First-principles data

We ran HSE06 with spin–orbit coupling on holes in monoclinic Ba1 S3 Sn2 (space group P2₁/m) and found that its thermoelectric power at 300 K and a carrier density of 1e+18 cm⁻³ is 458 μV/K, its thermoelectric power at 300 K and a carrier density of 1e+19 cm⁻³ is 265 μV/K and its thermoelectric power at 300 K and a carrier density of 1e+20 cm⁻³ is 101 μV/K.

When holes in hexagonal Ag1 As1 Ca1 (space group P6̄2m) is calculated with HSE06 with spin–orbit coupling, the thermoelectric power at 300 K and a carrier density of 1e+18 cm⁻³ is 115 μV/K, the thermoelectric power at 300 K and a carrier density of 1e+19 cm⁻³ is 109 μV/K and the thermoelectric power at 300 K and a carrier density of 1e+20 cm⁻³ is 29 μV/K.

We ran HSE06 with spin–orbit coupling on holes in zinc-blende GeSi (space group F4̄3m) and found that its thermoelectric power at 300 K and a carrier density of 1e+18 cm⁻³ is 426 μV/K, its thermoelectric power at 300 K and a carrier density of 1e+19 cm⁻³ is 239 μV/K, its thermoelectric power at 300 K and a carrier density of 1e+20 cm⁻³ is 103 μV/K and its thermoelectric power at 300 K and a carrier density of 1e+21 cm⁻³ is 32 μV/K.

We ran r2SCAN with spin–orbit coupling on holes in tetragonal Ag2 K1 S4 Sb1 (space group I4̄2m) (remark: The undoped crystal's own electrons and holes change the coefficient by 10 μV/K or more up to 10¹⁹ per cm³ at 900 K, and the second set's often at heavier doping and lower temperature too. Those values hang on the gap, and on giving electrons and holes the same relaxation time. r2SCAN usually makes a gap too narrow. HSE06 gives these bands a gap of 1.28 eV) and found that its thermoelectric power at 300 K and a carrier density of 1e+18 cm⁻³ is 426 μV/K, its thermoelectric power at 300 K and a carrier density of 1e+19 cm⁻³ is 234 μV/K, its thermoelectric power at 300 K and a carrier density of 1e+20 cm⁻³ is 82 μV/K and its thermoelectric power at 300 K and a carrier density of 1e+21 cm⁻³ is 52 μV/K.

When electrons in trigonal H2 O6 P2 Zr1 (space group P3̄) is calculated with HSE06 with spin–orbit coupling, the thermoelectric power at 300 K and a carrier density of 1e+18 cm⁻³ is -534 μV/K, the thermoelectric power at 300 K and a carrier density of 1e+19 cm⁻³ is -338 μV/K, the thermoelectric power at 300 K and a carrier density of 1e+20 cm⁻³ is -159 μV/K and the thermoelectric power at 300 K and a carrier density of 1e+21 cm⁻³ is -55 μV/K.

We ran HSE06 with spin–orbit coupling on electrons in melilite-type Ba₂ZnGe₂O₇ and found that its thermoelectric power at 300 K and a carrier density of 1e+18 cm⁻³ is -373 μV/K, its thermoelectric power at 300 K and a carrier density of 1e+19 cm⁻³ is -185 μV/K and its thermoelectric power at 300 K and a carrier density of 1e+20 cm⁻³ is -54 μV/K.

We ran r2SCAN with spin–orbit coupling on holes in tetragonal As2 Ba2 Ca2 O1 (space group I4/mmm) (remark: The undoped crystal's own electrons and holes change the coefficient by 10 μV/K or more up to 10¹⁸ per cm³ at 900 K, and the second set's often at heavier doping and lower temperature too. Those values hang on the gap, and on giving electrons and holes the same relaxation time. r2SCAN usually makes a gap too narrow. HSE06 gives these bands a gap of 0.97 eV) and found that its thermoelectric power at 300 K and a carrier density of 1e+18 cm⁻³ is 379 μV/K, its thermoelectric power at 300 K and a carrier density of 1e+19 cm⁻³ is 193 μV/K, its thermoelectric power at 300 K and a carrier density of 1e+20 cm⁻³ is 69 μV/K and its thermoelectric power at 300 K and a carrier density of 1e+21 cm⁻³ is 20 μV/K.

When electrons in KHgSb (space group P63/mmc) is calculated with r2SCAN with spin–orbit coupling (remark: The undoped crystal's own electrons and holes change the coefficient by 10 μV/K or more up to 10¹⁸ per cm³ at 300 K, up to 10¹⁹ at 600 K and up to 10¹⁹ at 900 K, and the second set's often at heavier doping and lower temperature too. Those values hang on the gap, and on giving electrons and holes the same relaxation time. r2SCAN usually makes a gap too narrow. HSE06 gives these bands a gap of 0.29 eV), the thermoelectric power at 300 K and a carrier density of 1e+18 cm⁻³ is -264 μV/K, the thermoelectric power at 300 K and a carrier density of 1e+19 cm⁻³ is -155 μV/K and the thermoelectric power at 300 K and a carrier density of 1e+20 cm⁻³ is -47 μV/K.

We ran HSE06 with spin–orbit coupling on holes in trigonal As4 Si1 Te7 (space group P3̄m1) and found that its thermoelectric power at 300 K and a carrier density of 1e+18 cm⁻³ is 367 μV/K, its thermoelectric power at 300 K and a carrier density of 1e+19 cm⁻³ is 357 μV/K and its thermoelectric power at 300 K and a carrier density of 1e+20 cm⁻³ is 176 μV/K.

We ran HSE06 with spin–orbit coupling on electrons in SrTa4O11 (space group P6322) and found that its thermoelectric power at 300 K and a carrier density of 1e+18 cm⁻³ is -612 μV/K, its thermoelectric power at 300 K and a carrier density of 1e+19 cm⁻³ is -415 μV/K, its thermoelectric power at 300 K and a carrier density of 1e+20 cm⁻³ is -226 μV/K and its thermoelectric power at 300 K and a carrier density of 1e+21 cm⁻³ is -73 μV/K.

We ran HSE06 with spin–orbit coupling on holes in rhombohedral Ba1 F6 Ge1 (space group R3̄m) and found that its thermoelectric power at 300 K and a carrier density of 1e+18 cm⁻³ is 659 μV/K, its thermoelectric power at 300 K and a carrier density of 1e+19 cm⁻³ is 461 μV/K, its thermoelectric power at 300 K and a carrier density of 1e+20 cm⁻³ is 267 μV/K and its thermoelectric power at 300 K and a carrier density of 1e+21 cm⁻³ is 101 μV/K.

We ran r2SCAN with spin–orbit coupling on electrons in monoclinic F1 In1 O3 Te1 (space group P2₁/c) and found that its thermoelectric power at 300 K and a carrier density of 1e+18 cm⁻³ is -600 μV/K, its thermoelectric power at 300 K and a carrier density of 1e+19 cm⁻³ is -402 μV/K, its thermoelectric power at 300 K and a carrier density of 1e+20 cm⁻³ is -212 μV/K and its thermoelectric power at 300 K and a carrier density of 1e+21 cm⁻³ is -60 μV/K.

We ran HSE06 with spin–orbit coupling on electrons in trigonal Pt2 S3 Tl1 (space group P3̄m1) and found that its thermoelectric power at 300 K and a carrier density of 1e+18 cm⁻³ is -592 μV/K, its thermoelectric power at 300 K and a carrier density of 1e+19 cm⁻³ is -395 μV/K, its thermoelectric power at 300 K and a carrier density of 1e+20 cm⁻³ is -205 μV/K and its thermoelectric power at 300 K and a carrier density of 1e+21 cm⁻³ is -62 μV/K.

We ran r2SCAN with spin–orbit coupling on holes in PtAsP (space group P213) (remark: The undoped crystal's own electrons and holes change the coefficient by 10 μV/K or more up to 10¹⁸ per cm³ at 900 K, and the second set's often at heavier doping and lower temperature too. Those values hang on the gap, and on giving electrons and holes the same relaxation time. r2SCAN usually makes a gap too narrow. HSE06 gives these bands a gap of 1.10 eV) and found that its thermoelectric power at 300 K and a carrier density of 1e+18 cm⁻³ is 503 μV/K, its thermoelectric power at 300 K and a carrier density of 1e+19 cm⁻³ is 310 μV/K, its thermoelectric power at 300 K and a carrier density of 1e+20 cm⁻³ is 147 μV/K and its thermoelectric power at 300 K and a carrier density of 1e+21 cm⁻³ is 41 μV/K.

When electrons in orthorhombic Br3 Cs1 Cu2 (space group Cmcm) is calculated with HSE06 with spin–orbit coupling, the thermoelectric power at 300 K and a carrier density of 1e+18 cm⁻³ is -352 μV/K, the thermoelectric power at 300 K and a carrier density of 1e+19 cm⁻³ is -168 μV/K and the thermoelectric power at 300 K and a carrier density of 1e+20 cm⁻³ is -48 μV/K.

When electrons in cubic BaCl₂ (space group Fm3̄m) is calculated with r2SCAN with spin–orbit coupling, the thermoelectric power at 300 K and a carrier density of 1e+18 cm⁻³ is -585 μV/K, the thermoelectric power at 300 K and a carrier density of 1e+19 cm⁻³ is -388 μV/K, the thermoelectric power at 300 K and a carrier density of 1e+20 cm⁻³ is -199 μV/K and the thermoelectric power at 300 K and a carrier density of 1e+21 cm⁻³ is -66 μV/K.

We ran HSE06 with spin–orbit coupling on holes in triclinic B1 Ge3 H4 N1 O8 (space group P1̄) (remark: The holes are so heavy that they may hop rather than move in bands, which the calculation assumes) and found that its thermoelectric power at 300 K and a carrier density of 1e+18 cm⁻³ is 743 μV/K, its thermoelectric power at 300 K and a carrier density of 1e+19 cm⁻³ is 545 μV/K, its thermoelectric power at 300 K and a carrier density of 1e+20 cm⁻³ is 346 μV/K and its thermoelectric power at 300 K and a carrier density of 1e+21 cm⁻³ is 138 μV/K.

We ran HSE06 with spin–orbit coupling on holes in monoclinic Ge1 O6 Pt2 (space group C2/m) and found that its thermoelectric power at 300 K and a carrier density of 1e+18 cm⁻³ is 702 μV/K, its thermoelectric power at 300 K and a carrier density of 1e+19 cm⁻³ is 504 μV/K, its thermoelectric power at 300 K and a carrier density of 1e+20 cm⁻³ is 308 μV/K and its thermoelectric power at 300 K and a carrier density of 1e+21 cm⁻³ is 131 μV/K.

We ran r2SCAN with spin–orbit coupling on electrons in AgBO2 (space group Cc) and found that its thermoelectric power at 300 K and a carrier density of 1e+18 cm⁻³ is -478 μV/K, its thermoelectric power at 300 K and a carrier density of 1e+19 cm⁻³ is -283 μV/K, its thermoelectric power at 300 K and a carrier density of 1e+20 cm⁻³ is -112 μV/K and its thermoelectric power at 300 K and a carrier density of 1e+21 cm⁻³ is -27 μV/K.

When electrons in monoclinic Ba1 Ga2 O4 (space group Cc) is calculated with r2SCAN with spin–orbit coupling, the thermoelectric power at 300 K and a carrier density of 1e+18 cm⁻³ is -373 μV/K, the thermoelectric power at 300 K and a carrier density of 1e+19 cm⁻³ is -186 μV/K and the thermoelectric power at 300 K and a carrier density of 1e+20 cm⁻³ is -55 μV/K.

We ran r2SCAN with spin–orbit coupling on holes in orthorhombic Sn1 Sr2 Te3 (space group Immm) (remark: The undoped crystal's own electrons and holes change the coefficient by 10 μV/K or more up to 10¹⁸ per cm³ at 900 K, and the second set's often at heavier doping and lower temperature too. Those values hang on the gap, and on giving electrons and holes the same relaxation time. r2SCAN usually makes a gap too narrow. HSE06 gives these bands a gap of 1.56 eV) and found that its thermoelectric power at 300 K and a carrier density of 1e+18 cm⁻³ is 624 μV/K, its thermoelectric power at 300 K and a carrier density of 1e+19 cm⁻³ is 426 μV/K, its thermoelectric power at 300 K and a carrier density of 1e+20 cm⁻³ is 233 μV/K and its thermoelectric power at 300 K and a carrier density of 1e+21 cm⁻³ is 40 μV/K.

When holes in monoclinic Ba3 O20 Si4 Te1 Zn6 (space group C2/m) is calculated with r2SCAN with spin–orbit coupling, the thermoelectric power at 300 K and a carrier density of 1e+18 cm⁻³ is 670 μV/K, the thermoelectric power at 300 K and a carrier density of 1e+19 cm⁻³ is 472 μV/K, the thermoelectric power at 300 K and a carrier density of 1e+20 cm⁻³ is 275 μV/K and the thermoelectric power at 300 K and a carrier density of 1e+21 cm⁻³ is 86 μV/K.

When electrons in Ba2Ag2TeSF2 (space group P4mm) is calculated with HSE06 with spin–orbit coupling, the thermoelectric power at 300 K and a carrier density of 1e+18 cm⁻³ is -359 μV/K, the thermoelectric power at 300 K and a carrier density of 1e+19 cm⁻³ is -174 μV/K and the thermoelectric power at 300 K and a carrier density of 1e+20 cm⁻³ is -51 μV/K.

We ran HSE06 with spin–orbit coupling on electrons in orthorhombic O15 P4 Si1 Y2 (space group P2₁2₁2) and found that its thermoelectric power at 300 K and a carrier density of 1e+18 cm⁻³ is -414 μV/K, its thermoelectric power at 300 K and a carrier density of 1e+19 cm⁻³ is -223 μV/K and its thermoelectric power at 300 K and a carrier density of 1e+20 cm⁻³ is -74 μV/K.